alpha-gallium sesquioxide by DFT-r2SCAN => band gap's slope at 300 K (by thermal expansion) -0.24 meV/K, band gap's zero point shift (by thermal expansion) -88 meV, band gap's shift at 300 K (by thermal expansion) -127 meV
Y2HfS5 in Pnma by DFT-r2SCAN => band gap's slope at 300 K (by thermal expansion) 0.10 meV/K, band gap's zero point shift (by thermal expansion) 13 meV, band gap's shift at 300 K (by thermal expansion) 34 meV
chalcopyrite copper aluminium ditelluride by DFT-r2SCAN => band gap's slope at 300 K (by thermal expansion) -0.14 meV/K, band gap's zero point shift (by thermal expansion) -27 meV, band gap's shift at 300 K (by thermal expansion) -52 meV
ZnCd₃Te₄ in I-42m, #121 by DFT-r2SCAN => band gap's slope at 300 K -0.36 meV/K, band gap's zero point shift -46 meV, band gap's shift at 300 K -129 meV, band gap's change from 0 to 300 K -83 meV, mean electronic permittivity 7.60